crystal  space group  functional  result
CdI2-type MgI2  -  PBE+D3(BJ)  unit cell volume (3 atoms) 100.5 Å³
Ca3Cr3As4O16  P2_1/c  r2SCAN+U  unit cell volume (Z = 2) 711.4 Å³
CuZrP2  P4/nmm  r2SCAN  unit cell volume 120.6 Å³; number of formula units Z 2
Ir2La6Se3S  C2/m  r2SCAN+rVV10  unit cell volume 662.2 Å³; number of atoms in the cell 24
InRbAsH  P3m1  HSE06  unit cell volume (4 atoms) 106.1 Å³; volume per atom 26.53 Å³
NaH6PO6  P2_12_12_1  r2SCAN  unit cell volume (Z = 4) 529.9 Å³; volume per atom 9.463 Å³
MoTeSe  Pmn2_1  PBEsol  unit cell volume (6 atoms) 125.0 Å³; volume per atom 20.83 Å³
VHfO4  R-3m  PBE  unit cell volume (hexagonal axes, Z = 3) 178.3 Å³
MgNa2S2  Ibam  r2SCAN  unit cell volume 448.0 Å³; number of atoms in the cell 20
CGe2Si2  R3m  HISS  unit cell volume (hexagonal axes) 497.9 Å³; number of formula units Z 6
Al2GaAs2Sb  Cm  SCAN  unit cell volume (Z = 2) 296.9 Å³
MgSn3O4  P4mm  vdW-DF-cx  unit cell volume (Z = 1) 139.8 Å³; volume per atom 17.48 Å³